Calculated properties

Compound & Symmetry & experimental value & Theory & Remark & Formation energy per atom [eV per atom] \\
\hline
SrCuMgP$_{2}$O$_{8}$ & P$\bar{1}$ & - & r2SCAN & - & -2.57 \\
Al$_{2}$Ru & Fddd & - & r2SCAN & - & -0.77 \\
Re$_{2}$TlKO$_{8}$ & I$\bar{4}$ & - & r2SCAN & - & -1.86 \\
PbNiY & P6$_{3}$/mmc & - & HSE06 & - & -0.51 \\
CrKF$_{3}$ & P4/mmm & - & r2SCAN+U & - & -2.84 \\
Mn$_{3}$O$_{7}$As & Cm & - & r2SCAN & - & -1.76 \\
Sc$_{2}$N & R$\bar{3}$m & - & r2SCAN & - & -1.44 \\
BaSbSi & P$\bar{6}$m2 & - & AM05 & - & -0.43 \\
BeHg$_{4}$Se$_{2}$Te$_{3}$ & R3m & - & HSE06 & doubtful: it includes the strain energy of another functional's geometry & -0.25 \\
TiTa2Nb2B6 & Cmmm & - & r2SCAN & - & -0.92 \\
CoNiSi2 & P21 & - & LDA & doubtful: it includes the strain energy of another functional's geometry & -0.63 \\
Al$_{2}$NiIrCo$_{4}$ & Cmmm & - & MACE-MPA-0 (machine-learned potential) & - & -0.26 \\
NiFeSb$_{6}$ & C2/m & - & r2SCAN & - & -0.08 \\
AlV & Cmcm & - & PBEsol & - & -0.12 \\
chalcopyrite CdGeP$_{2}$ & I$\bar{4}$2d & formation enthalpy = -97.2 kJ/mol & HSE06 & - & -0.16 \\
K2NpHfS4 & P2/m & - & r2SCAN & - & -1.80 \\
Al$_{3}$PtTiTa & P6$_{3}$mc & - & PBEsol & - & -0.63 \\
Rh$_{2}$Ru$_{4}$WTa & P4/mmm & - & LAK & doubtful: it includes the strain energy of another functional's geometry & -0.19 \\
Ni$_{2}$TaCd & P4/mmm & - & PBEsol & - & -0.14 \\
Hf2Ru3Sn & P-3m1 & - & HSE06 & - & -0.93 \\
Fe2P-type Pt$_{2}$Ge & - & - & PBE & - & -0.35 \\
Mg$_{5}$CuY & P4/mmm & - & HSE06 & - & -0.05 \\
Np$_{2}$FeN$_{3}$ & Immm & - & r2SCAN & - & -1.26 \\
GaC$_{4}$N$_{2}$H$_{4}$Cl$_{3}$ & C2/c & - & r2SCAN+rVV10 & - & -0.43 \\
MnNi2 & C2/m & - & r2SCAN+rVV10 & not the ground state & -0.20 \\
orthorhombic Cs6TaO4 & C222_1 & - & r2SCAN+rVV10 & - & -1.72 \\
melilite-type Be$_{2}$Pr$_{2}$GeO$_{7}$ & - & - & r2SCAN & - & -3.05 \\
Cs3In2Br7 & I4/mmm & - & r2SCAN+rVV10 & - & -1.50 \\
PmPrO$_{2}$S & P3m1 & - & r2SCAN & - & -3.37 \\
RhSb3S8 & R-3m & - & SevenNet-0 (machine-learned potential) & doubtful: it includes the strain energy of another functional's geometry & -0.19 \\
H$_{4}$Pb$_{2}$CuO$_{4}$I$_{2}$ & P4mm & - & SCAN & doubtful: it includes the strain energy of another functional's geometry & -1.05 \\
V$_{5}$Ge & Cmmm & - & r2SCAN & - & -0.22 \\